Task: estimate the PBEsol+DMFT result for Au₄Co₃IrTe₈ (#166).
Answer: largest persistent d-electron local moment in the paramagnet 0.151 Bohr magnetons, largest instantaneous d-electron local moment 1.317 Bohr magnetons and quasiparticle mass renormalization 1.193

Task: estimate the r2SCAN + SOC result for Hf₂Zr₃Fe₂ (#12).
Answer: m_orb(Hf) for M ∥ b -0.005 Bohr magnetons

Q: What does HSE06 give for Li₃TbBi₂ (#164)?
A: The intrinsic σ/τ along the a axis at 300 K is 0.78 ×10¹⁸ per Ω m s, the intrinsic σ/τ along the a axis at 600 K is 2.8 ×10¹⁸ per Ω m s, the intrinsic σ/τ along the a axis at 900 K is 5.8 ×10¹⁸ per Ω m s, the c-axis electrical conductivity per relaxation time σ/τ of the undoped material at 300 K is 2.5 ×10¹⁸ per Ω m s, the c-axis electrical conductivity per relaxation time σ/τ of the undoped material at 600 K is 7.5 ×10¹⁸ per Ω m s and the c-axis electrical conductivity per relaxation time σ/τ of the undoped material at 900 K is 13 ×10¹⁸ per Ω m s.

Task: estimate the r2SCAN+rVV10 result for BaTiSe₂S (#123).
Answer: mean Bader basin volume V_Bader of Ba 26.5 Å³, mean Bader basin volume V_Bader of Ti 9.2 Å³, mean Bader basin volume V_Bader of Se 29.8 Å³ and mean Bader basin volume V_Bader of S 26.4 Å³

Task: estimate the HSE06 result for HfVAt₆ (#162).
Answer: computed VBM–CBM gap 2.2 eV

Task: estimate the r2SCAN+rVV10 result for BaZrO₃(100) covered by FePt(001).
Answer: d_min (film–substrate) 1.95 angstrom and interface dipole Δ 1.83 eV

Task: estimate the r2SCAN+rVV10 result for C₁₀H₈Cl₂CuN₂ (#2).
Answer: ratio of bulk to shear moduli (K/G) 2.51, longitudinal speed of sound 3.55 km/s, transverse wave speed cT 1.81 km/s, average elastic wave velocity vm 2.03 km/s, θD 275 K and minimum lattice contribution to the thermal conductivity 0.82 W/(m·K)

Q: What does r²SCAN give for silicon diphosphate (#14)?
A: The ΔHf is -2.4 eV atom⁻¹.

Q: What does r²SCAN give for BT2 (#5)?
A: The mass density is 5.09 g/cm^3, the energy above the lowest-energy combination of other phases is 5 meV atom⁻¹ and the atomization energy per atom is 6.59 eV atom⁻¹.
In experiments on it, the density is 5.2 g/cm³ (monoclinic, single crystal).

Task: estimate the MN12-SX result for KBaAs (#189).
Answer: computed VBM–CBM gap 1.1 eV

Task: estimate the r²SCAN result for the (310) surface of AgIr3O8 (Cmmm).
Answer: vacuum work function 6.6 eV

Task: estimate the r²SCAN result for KNaOsF6 (P312).
Answer: ΔHf -2.5 eV atom⁻¹